Calculated properties

crystal & symmetry & theory & result \\
\hline
Hg₃Te₂Cl₂ & I2₁3 & r²SCAN+rVV10 & volume of the conventional unit cell (28 atoms) 807.2 Å³ \\
Pd₂Cu₂InSn & I4mm & HSE06 & unit cell volume 201.3 Å³; number of atoms in the cell 12 \\
LiCu₃Bi₈Te₂ & R3̄m & r²SCAN+rVV10 & unit-cell volume (hexagonal axes, 84 atoms) 2415 Å³ \\
MgCd₅Te₆ & Cm & r2SCAN & unit cell volume (24 atoms) 839.9 Å³; volume per atom 35.00 Å³ \\
Co₃Ga & Fm3̄m & BEEF-vdW & unit cell volume 186.7 Å³; number of atoms in the cell 16; volume per atom 11.67 Å³ \\
ScGa₂ & Fd3̄m & PET-OMAD-S (machine-learned potential) & unit cell volume 407.9 Å³; number of atoms in the cell 24; volume per atom 16.99 Å³ \\
YAlTeO₆ & P3̄1c & r2SCAN & unit cell volume 213.5 Å³; number of formula units Z 2 \\
Co5Rh16Ge7 & P4/mmm & r2SCAN & cell volume V (28 atoms) 395.6 Å³; volume per atom 14.13 Å³ \\